Calculated properties

Within DFT-r2SCAN, Al$_{2}$S$_{2}$Te [I4$_{1}$md] is found to have an E$_{form}$ of -1.04 eV/atom.
When GaAsO4 (P3121) is measured, the formation enthalpy is -240.6 kcal/mol (298 K). Within DFT-r2SCAN, GaAsO$_{4}$ [P2$_{1}$/c] is found to have an E$_{form}$ of -1.62 eV/atom.
Within DFT-r2SCAN, SrMg$_{4}$O$_{5}$ [R-3m] is found to have an E$_{form}$ of -2.75 eV/atom.
As measured, CaGeO3 (triclinic, P-1) has a formation enthalpy of -1285.3 kJ/mol (298 K). Within RPBE, orthorhombic CaGeO$_{3}$ perovskite is found to have an E$_{form}$ of -2.00 eV/atom.
CsBa$_{2}$SnS$_{4}$Cl [I4/mcm] was studied in r2SCAN+rVV10, where its E$_{form}$ equals -1.86 eV/atom.
Within r2SCAN+rVV10, RhMo$_{2}$Te$_{4}$ [P-1] is found to have an E$_{form}$ of -0.28 eV/atom.
Sc$_{2}$RuAu [P4/mmm] was studied in DFT-r2SCAN, where its E$_{form}$ equals -0.80 eV/atom.
Ag2V2O7 [C2/c] was studied in r2SCAN+U, where its E$_{form}$ equals -1.54 eV/atom.
Within DFT-r2SCAN, LaLu(BO$_{3}$)$_{2}$ [P2$_{1}$/m] is found to have an E$_{form}$ of -3.29 eV/atom.
MnRhZn [Cm] was studied in DFT-r2SCAN, where its E$_{form}$ equals -0.41 eV/atom.
PuBrCl$_{2}$ [Cc] was studied in r2SCAN+rVV10, where its E$_{form}$ equals -2.23 eV/atom.
Within rVV10, Ge$_{2}$TiCl$_{8}$ [C2/m] is found to have an E$_{form}$ of -1.34 eV/atom.
Within DFT-r2SCAN, CrNbO4 [P2/c] is found to have an E$_{form}$ of -2.67 eV/atom.
Ga$_{5}$PAsSb$_{3}$ [R3m] was studied in vdW-DF2 (remark: doubtful: it includes the strain energy of another functional's geometry), where its E$_{form}$ equals -0.11 eV/atom.
PtGaSi [F-43m] was studied in SG4, where its E$_{form}$ equals -0.56 eV/atom.
RbVCl$_{5}$ [Imm2] was studied in r2SCAN+U+rVV10, where its E$_{form}$ equals -1.46 eV/atom.
ordered In$_{0.6}$Ga$_{0.4}$Sb [I-4m2] was studied in MACE-MPA-0 (machine-learned potential), where its E$_{form}$ equals -0.13 eV/atom.
cubic SrMnO$_{3}$ was studied in r2SCAN+U, where its E$_{form}$ equals -2.51 eV/atom.
Ca$_{2}$Zn$_{3}$AlGe$_{4}$ [P-4m2] was studied in DFT-r2SCAN, where its E$_{form}$ equals -0.35 eV/atom.
Within DFT-r2SCAN, Au$_{4}$Sc$_{4}$TeSe$_{7}$ [Pm] (remark: doubtful: it includes the strain energy of another functional's geometry) is found to have an E$_{form}$ of -1.05 eV/atom.
Within DFT-HSE06, Co$_{2}$AlGe$_{2}$ [P-3m1] is found to have an E$_{form}$ of -0.10 eV/atom.
Within DFT-r2SCAN, ZrNb2O5 [P21/c] is found to have an E$_{form}$ of -2.99 eV/atom.
Th$_{2}$Sb$_{3}$Se [P4mm] was studied in r2SCAN+rVV10, where its E$_{form}$ equals -1.22 eV/atom.
L12 CrPt$_{3}$ [Pm-3m] was studied in r2SCAN+D4, where its E$_{form}$ equals -0.33 eV/atom.
PtCo$_{3}$ [Pm-3m] was studied in PET-OMat-S (machine-learned potential), where its E$_{form}$ equals -0.06 eV/atom.
Fe [Im-3m] (spin polarisation off) was studied in DFT-r2SCAN, where its E$_{form}$ equals 1.05 eV/atom.
Sr$_{3}$Pa$_{2}$ZrN$_{6}$ [C2/m] was studied in DFT-r2SCAN, where its E$_{form}$ equals -1.56 eV/atom.
Within DFT-r2SCAN, Ce4UN5 [I4/mmm] is found to have an E$_{form}$ of -1.65 eV/atom.
Y$_{2}$PTe [R3m] was studied in r2SCAN+SOC, where its E$_{form}$ equals -1.78 eV/atom.
Zr$_{2}$Ir [I4/mcm] was studied in DFT-r2SCAN, where its E$_{form}$ equals -0.73 eV/atom.
CsRb2Cu2Cl6 [C2/m] was studied in r2SCAN+rVV10, where its E$_{form}$ equals -1.57 eV/atom.
Sc$_{10}$V$_{10}$C$_{19}$ [R-3m] was studied in DFT-r2SCAN, where its E$_{form}$ equals -0.58 eV/atom.